Computed values

- C6H4BCl3N2Se in C2/m: r²SCAN+rVV10 shear modulus μ 4.7 GPa, E-modulus 12.6 GPa, Poisson coefficient 0.33, theoretical density 2.09 g/cm3, hydrostatic bulk modulus 11.8 GPa, universal anisotropy index A^U 7.6
- C24H34CoN2O10 in P-1, triclinic: r²SCAN+rVV10 shear modulus μ 8.1 GPa, E-modulus 21.1 GPa, Poisson coefficient 0.30, theoretical density 1.59 g/cm3, hydrostatic bulk modulus 12.7 GPa, universal anisotropy index A^U 4.7